At the r²SCAN level, ZnAu₅ (C2/m, #12) shows a cell volume of 204.1 Å³ and a number of formula units Z of 2.

According to r²SCAN, GaZn₂Au₂Sc (P3̄m1, #164) has a cell volume (6 atoms) of 101.5 Å³.

At the rev-vdW-DF2 level, CoRhP (F4̄3m, #216) shows a cell volume of 152.9 Å³, a number of atoms in the cell of 12 and a volume per atom of 12.74 Å³.

At the r²SCAN level, PtNi2Ga3 (P4/mmm) shows a cell volume (6 atoms) of 77.32 Å³ and a volume per atom of 12.89 Å³.

At the r²SCAN level, PtSi₂O₆ (P2₁/c, #14) shows a cell volume of 1001 Å³ and a number of atoms in the cell of 72.

According to optB88-vdW, ZrHfPb₂O₆ (R3, #146) has a cell volume (hexagonal axes) of 485.2 Å³ and a number of atoms in the cell of 30.

According to r²SCAN, Au₄Sr₂Ge₃Sb (P4̄m2, #115) has a cell volume (10 atoms) of 226.0 Å³.

According to r²SCAN, Sn₄Ga₂Sr₃ (C2/m, #12) has a cell volume of 533.3 Å³ and a number of atoms in the cell of 18.

According to HSE12, V4RhAu3 (I4/mmm) (remark: doubtful: a missing or small moment may come from starting with too little spin, or none) has a cell volume of 231.3 Å³ and a number of formula units Z of 2.

At the r²SCAN level, Fe5NiGa2 (I4/mmm) shows a cell volume of 191.7 Å³, a number of atoms in the cell of 16 and a volume per atom of 11.98 Å³.

According to BKS (force field), stishovite (SiO2) (P42/mnm) has a cell volume (6 atoms) of 45.75 Å³.

At the PBEsol level, Sr₂NH (P3̄m1, #164) shows a cell volume of 75.85 Å³ and a number of formula units Z of 1.

At the Buckingham (force field) level, anatase TiO₂ shows a cell volume (Z = 4) of 136.0 Å³.

According to HISS, Cs2PtCl2Br2 (Pmm2) has a cell volume of 280.7 Å³ and a number of formula units Z of 1.

According to PBEsol, GaMnY (P4/nmm, #129) has a cell volume of 113.5 Å³ and a number of formula units Z of 2.

At the r2SCAN+rVV10 level, Al₅Ga₄Sb₉ (I4̄m2, #119) shows a cell volume of 1039 Å³ and a number of atoms in the cell of 36.

According to r²SCAN, AgLiS (Fddd, #70) has a cell volume of 903.4 Å³, a number of atoms in the cell of 48 and a volume per atom of 18.82 Å³.

At the r²SCAN level, NbLaO₄ (I4₁/a, #88) shows a cell volume of 339.8 Å³ and a number of atoms in the cell of 24.

According to LDA, SnReNi₂ (Fm3̄m, #225) (remark: doubtful) has a cell volume (Z = 4) of 212.3 Å³.

According to r²SCAN, SnInO₂ (R3̄m, #166) has a cell volume (hexagonal axes, Z = 3) of 189.5 Å³ and a volume per atom of 15.79 Å³.

According to r²SCAN, CoGe₃ (Cmmm, #65) has a cell volume of 127.8 Å³ and a number of formula units Z of 2.

According to r2SCAN+U, Mg(VO)2(PO4)2 (C2/m) has a cell volume (Z = 2) of 366.0 Å³.

At the LDA level, C40 VSi₂ (P6₄22, #181) shows a cell volume (9 atoms) of 109.7 Å³ and a volume per atom of 12.19 Å³.

According to r²SCAN, Ga₂Nb₅Sb (I4/mcm, #140) has a cell volume (32 atoms) of 565.1 Å³.